Computed values

Lu3O4I (P4/mmm) by PBE → mass per unit volume 8.48 g/cm^3, formation energy with respect to competing phases 160 meV per atom, cohesive energy (E_coh) 6.31 eV per atom
Mn3CoGe (P2_13) by r²SCAN → mass per unit volume 7.45 g/cm^3, cohesive energy (E_coh) 3.80 eV per atom, N(EF) 0.50 per eV per atom
Ba2Mn2CP2 (C2/m) by r²SCAN → mass per unit volume 4.57 g/cm^3, formation energy with respect to competing phases 73 meV per atom, cohesive energy (E_coh) 4.33 eV per atom, N(EF) 0.19 per eV per atom
NaIO3 (R3c) by r²SCAN+rVV10 → mass per unit volume 4.33 g/cm^3, formation energy with respect to competing phases 38 meV per atom, cohesive energy (E_coh) 3.20 eV per atom [experiment: NaIO3 (orthorhombic, Pnma): density 4.277 g/cm³ (290.65 K)]
MgPtIn2 (Cmcm) by r²SCAN → mass per unit volume 9.00 g/cm^3, cohesive energy (E_coh) 3.59 eV per atom, N(EF) 0.34 per eV per atom
NiV2 (Fm-3m) by PBEsol → mass per unit volume 6.363 g/cm^3, ⟨dNN⟩ 2.387 angstrom, unit-cell edge length a 5.514 angstrom, average distance from the V site to its 4 nearest neighbors 2.387 angstrom
cubic perovskite PbMoO3 (Pm-3m) by r²SCAN+rVV10 → mass per unit volume 9.12 g/cm^3, formation energy with respect to competing phases 83 meV per atom, cohesive energy (E_coh) 5.30 eV per atom, N(EF) 0.30 per eV per atom
tolovkite (IrSbS) (P2_13) by r²SCAN → mass per unit volume 10.26 g/cm^3, formation energy with respect to competing phases -110 meV per atom, cohesive energy (E_coh) 4.80 eV per atom [experiment: density 10.5 g/cm³ (tolovkite)]
Y2Cr2C3 (C2/m) by PBE → mass per unit volume 5.59 g/cm^3, formation energy with respect to competing phases -77 meV per atom, cohesive energy (E_coh) 6.07 eV per atom, N(EF) 0.69 per eV per atom
SrSn2P2 (R-3m) by HSE06+D3 → mass per unit volume 5.25 g/cm^3, formation energy with respect to competing phases -39 meV per atom
Ca3AuTl (I4mm) by r²SCAN → mass per unit volume 5.91 g/cm^3, formation energy with respect to competing phases 75 meV per atom, cohesive energy (E_coh) 2.91 eV per atom, N(EF) 0.70 per eV per atom
TaNbC2 (C2) by PBE → mass per unit volume 10.11 g/cm^3, ⟨dNN⟩ 2.167 angstrom, unit-cell edge length a 10.99 angstrom, b 5.304 angstrom, cell parameter along the c axis 6.022 angstrom, angle between the a and c axes of the conventional cell 123.2 °